crystal; space group; theory; result
Nb-Cu-Al compound Nb5CuAl4; P4/mmm; BEEF-vdW; volume of the conventional unit cell (10 atoms) 165.2 Å³
MgCdGe2P3As; P1; DFT (PBEsol); "conventional cell volume 181.4 Å³; number of atoms in the cell 8"
Ba2PbSnF8 (barium lead tin fluoride); P4mm; PET-MAD-S 1.6+D3(BJ) (machine-learned potential); "unit cell volume 206.0 Å³; number of formula units Z 1"
SiSn; F-43m; DFT-LDA; "cell volume V 212.8 Å³; number of formula units Z 4; volume per atom 26.60 Å³"
VSiO3; R-3; r2SCAN+U; "conventional cell volume (hexagonal axes) 274.5 Å³; number of atoms in the cell 30; volume per atom 9.150 Å³"
HfZr2Ni4Ge2Si2; Immm; r2SCAN meta-GGA; "unit cell volume 317.6 Å³; number of atoms in the cell 22"
AgScP2S6; P-31c; r2SCAN+rVV10; "cell volume 424.8 Å³; number of atoms in the cell 20"
LaNi2Ge2 (lanthanum nickel germanide); I4/mmm; DFT (PBEsol); cell volume V (Z = 2) 168.8 Å³
Co5Pd3; P4/mmm; r2SCAN meta-GGA; "cell volume 100.6 Å³; number of formula units Z 1; volume per atom 12.57 Å³"
BeCuGaS3 (beryllium copper gallium sulfide); Cc; r2SCAN meta-GGA; volume of the conventional unit cell (24 atoms) 411.0 Å³
strontium metatantalate; P4/mmm; DFT (PBEsol); "unit cell volume 122.7 Å³; number of formula units Z 1"
HfPdSi (hafnium palladium silicide); Pnma; PET-OMAD-S (machine-learned potential); "unit cell volume 189.3 Å³; number of formula units Z 4"
Sn2Te5; R-3m; r2SCAN meta-GGA; volume of the unit cell (hexagonal axes, Z = 3) 709.8 Å³
Ir-Ni-Ag-Al compound Ir2NiAgAl4; Cmmm; DFT-LDA; cell volume (Z = 2) 212.7 Å³
Na2Ba2O; P63/mmc; r2SCAN meta-GGA; "conventional cell volume 831.6 Å³; number of atoms in the cell 20"
strontium zirconium oxide; R3m; DFT (PBEsol); "cell volume V (hexagonal axes) 214.9 Å³; number of formula units Z 3"
SrPbSn2O6; I-42m; r2SCAN meta-GGA; unit cell volume (Z = 2) 268.4 Å³
La4Hf3TiO14 (lanthanum hafnium titanium oxide); R-3m; r2SCAN meta-GGA; "unit cell volume (hexagonal axes) 910.2 Å³; number of atoms in the cell 66"
FrKCl2 (francium potassium chloride); R-3m; PET-MAD-S 1.6 (machine-learned potential); conventional cell volume (hexagonal axes, Z = 3) 459.4 Å³
B5N3As2; Amm2; r2SCAN meta-GGA; "unit cell volume (20 atoms) 218.1 Å³; volume per atom 10.91 Å³"
Sr-Cu-Zn-Al compound SrCuZnAl; R3m; r2SCAN meta-GGA; "cell volume (hexagonal axes, Z = 3) 265.1 Å³; volume per atom 22.09 Å³"
Ba2NiF6 (barium nickel fluoride); P-3m1; r2SCAN meta-GGA; "volume of the unit cell 128.7 Å³; number of atoms in the cell 9"
SrTiO; P2/c; r2SCAN meta-GGA; "cell volume 1356 Å³; number of formula units Z 26; volume per atom 17.38 Å³"
La2CdAl7; P4mm; r2SCAN+rVV10; conventional cell volume (10 atoms) 214.7 Å³